{"compound": "InAg2Au", "space_group": "No. 139", "method": "HSE06", "cell volume (8 atoms) [Å³]": 148.2}
{"compound": "AlB2-type zirconium diboride", "method": "r2SCAN", "cell volume [Å³]": 30.84, "number of formula units Z": 1, "volume per atom [Å³]": 10.28}
{"compound": "Sr2IrAl", "space_group": "Amm2", "method": "r2SCAN", "cell volume [Å³]": 234.2, "number of atoms in the cell": 8}
{"compound": "ZnCo2Sc3", "space_group": "No. 123", "method": "r2SCAN", "cell volume [Å³]": 99.71, "number of atoms in the cell": 6, "volume per atom [Å³]": 16.62}
{"compound": "chalcopyrite CuBSe2", "space_group": "No. 122", "method": "LDA", "cell volume (Z = 4) [Å³]": 257.8}
{"compound": "V4CaO9", "space_group": "No. 85", "method": "HSE06", "cell volume [Å³]": 352.8, "number of atoms in the cell": 28}
{"compound": "RhPtLa2P2", "space_group": "No. 187", "method": "optB86b-vdW", "cell volume [Å³]": 124.2, "number of formula units Z": 1}
{"compound": "Sn2Tl2Te3", "space_group": "No. 166", "method": "optB86b-vdW", "cell volume (hexagonal axes, 21 atoms) [Å³]": 706.9}
{"compound": "SrAg2Zn", "space_group": "R3m", "method": "AM05", "cell volume (hexagonal axes, Z = 3) [Å³]": 285.3}
{"compound": "rhodium silicide", "space_group": "No. 12", "method": "r2SCAN", "cell volume [Å³]": 104.0, "number of atoms in the cell": 8, "volume per atom [Å³]": 13.00}
{"compound": "IrSr2O3", "space_group": "No. 71", "method": "r2SCAN", "cell volume [Å³]": 181.7, "number of formula units Z": 2}
{"compound": "AuTa2", "space_group": "No. 2", "method": "EAM (force field)", "remark": "doubtful: it relaxed to a cell whose proportions differ from the given one's by over 8%", "cell volume (6 atoms) [Å³]": 110.4}